Calculated properties

Within PET-MAD-S 1.6 (machine-learned potential), AlGa3Se6 (Cm) is found to have a unit cell volume of 557.7 Å³ and a number of formula units Z of 2. Within PBEsol, RbMn4CrS8 (Cm) is found to have a unit cell volume of 459.9 Å³ and a number of atoms in the cell of 28.